Computed values

| Crystal | Case | Method | Remark | Complex binding energy (Ba_Hf[0] + La_Hf[-] → (Ba_Hf–La_Hf)[-], > 0 is attractive) [eV] |
|---|---|---|---|---|
| monoclinic hafnium oxide | barium–lanthanum complex (BaHf–LaHf) | PBE0 | the host may rearrange around Ba_Hf–La_Hf(-1); the host may rearrange around Ba_Hf(0) | 0.25 |